Simulation summary

Formula & Symmetry & Method & Result \\
\hline
CaYPd6Au4 & Immm & MS-PBEl & mean density of states in a window of roughly ±0.4 eV centred on E$_F$ 0.536 states/eV per atom \\
CoNi2Zn4 & I4/mmm & DFT (r2SCAN) & mean Co Bader volume 12.7 Å3; mean Ni Bader volume 12.7 Å3; mean Zn Bader volume 13.0 Å3 \\